DFT results

Within r2SCAN, CsHf<sub>3</sub>Sb<sub>5</sub> (space group P6/mmm) is found to have a conventional cell volume of 288.6 Å³ and a number of formula units Z of 1.
Within vdW-DF2, yttrium platinum antimonide (space group F-43m) is found to have a cell volume (Z = 4) of 316.6 Å³.
Within MACE-MPA-0 (machine-learned potential), CoCuInSb (space group P2/m) is found to have a unit-cell volume of 144.8 Å³ and a number of formula units Z of 2.
Within r2SCAN, Al<sub>2</sub>GaHf (space group P4/mmm) is found to have a unit cell volume of 66.53 Å³ and a number of atoms in the cell of 4.
Within Stillinger-Weber (force field), SSeZn<sub>2</sub> (space group R3m) is found to have a volume of the conventional unit cell (hexagonal axes, 12 atoms) of 257.2 Å³.
Within PBEsol, CaInGaTe4 (space group I-4) is found to have a volume of the conventional unit cell (14 atoms) of 448.4 Å³.
Within r2SCAN, ClCs<sub>3</sub>O (space group R-3) is found to have a volume of the unit cell (hexagonal axes, 30 atoms) of 1159 Å³.
Cl<sub>9</sub>Li<sub>2</sub>PbRb<sub>3</sub> (space group P-3m1) was studied in r2SCAN+rVV10, where its unit cell volume equals 398.7 Å³ and its number of atoms in the cell equals 15.
Within r2SCAN, AlB<sub>3</sub>C<sub>3</sub> (space group R-3c) is found to have a unit-cell volume (hexagonal axes, 42 atoms) of 370.0 Å³ and a volume per atom of 8.810 Å³.
Within PBEsol, rutile tin(IV) oxide (space group P4<sub>2</sub>/mnm) is found to have a unit cell volume of 73.06 Å³, a number of atoms in the cell of 6 and a volume per atom of 12.18 Å³.
Within r2SCAN+rVV10, Mg5Se3S2 (space group R-3m) is found to have a unit cell volume (hexagonal axes) of 574.2 Å³ and a number of formula units Z of 3.
Pb<sub>3</sub>S<sub>2</sub>Te (space group P-3m1) was studied in optB86b-vdW, where its unit cell volume (12 atoms) equals 345.0 Å³ and its volume per atom equals 28.75 Å³.
Si<sub>2</sub>Ta<sub>2</sub>TiZr (space group Amm2) was studied in r2SCAN, where its unit cell volume (12 atoms) equals 202.9 Å³.
Within SG4, Zr3Ti5N4 (space group Imm2) is found to have a unit cell volume of 322.4 Å³ and a number of atoms in the cell of 24.
Within r2SCAN+rVV10, Cs6Ta5ReOCl2F32 (space group P1) is found to have a unit-cell volume of 864.8 Å³ and a number of formula units Z of 1.
Mg2PAs3 (space group Cmc21) was studied in PBEsol+U, where its volume of the conventional unit cell equals 582.1 Å³, its number of formula units Z equals 4 and its volume per atom equals 24.25 Å³.
RbLaRu4As4 (space group P4/mmm) was studied in PBE, where its volume of the conventional unit cell equals 214.8 Å³ and its number of formula units Z equals 1.
F<sub>2</sub>Ir<sub>2</sub>SSe (space group Pm) was studied in PET-MAD-S 1.6+D3(BJ) (machine-learned potential), where its conventional cell volume equals 100.7 Å³, its number of atoms in the cell equals 6 and its volume per atom equals 16.78 Å³.
alpha2-Au<sub>3</sub>Zn was studied in r2SCAN, where its unit cell volume (32 atoms) equals 531.8 Å³.
Within LDA, zircon-type scandium(III) phosphate (space group I4<sub>1</sub>/amd) is found to have a volume of the conventional unit cell (Z = 4) of 243.7 Å³.
Co<sub>3</sub>RuSi<sub>8</sub> (space group R-3m) was studied in PBEsol, where its unit cell volume (hexagonal axes, Z = 3) equals 469.7 Å³.
GaO<sub>6</sub>ScSr<sub>3</sub> (space group R-3c) was studied in r2SCAN, where its conventional cell volume (hexagonal axes, Z = 6) equals 893.0 Å³.
Cd<sub>3</sub>Mg<sub>2</sub>S<sub>5</sub> (space group R3m) was studied in PBE, where its unit cell volume (hexagonal axes, 30 atoms) equals 746.7 Å³.
Within HSE06, Ag<sub>2</sub>B<sub>2</sub>SeTe<sub>3</sub> (space group C2) is found to have a cell volume of 364.7 Å³ and a number of formula units Z of 2.
Within optB88-vdW, BaSrF4 (space group R-3m) is found to have a volume of the unit cell (hexagonal axes) of 321.6 Å³ and a number of formula units Z of 3.
Sr3Fe4O7 (space group Cmmm) was studied in r2SCAN+U, where its cell volume V (28 atoms) equals 390.3 Å³ and its volume per atom equals 13.94 Å³.
Within PBEsol, CoNi<sub>3</sub> (space group P4/mmm) is found to have a unit cell volume of 41.53 Å³, a number of formula units Z of 1 and a volume per atom of 10.38 Å³.
BRh<sub>6</sub>Sn<sub>4</sub> (space group P6<sub>3</sub>/mmc) was studied in r2SCAN, where its volume of the unit cell (Z = 2) equals 375.3 Å³.
Ga<sub>3</sub>RuY<sub>3</sub> (space group C2/m) was studied in r2SCAN, where its unit cell volume (28 atoms) equals 613.8 Å³.
Within HISS, Ir2CuAl (space group P4mm) is found to have a unit cell volume (Z = 1) of 52.01 Å³.
FeCl2·2H2O (space group Immm) was studied in r2SCAN+U+rVV10, where its cell volume V equals 212.6 Å³ and its number of atoms in the cell equals 18.
copper monobromide (space group Fm-3m) was studied in LDA, where its unit-cell volume (8 atoms) equals 141.0 Å³.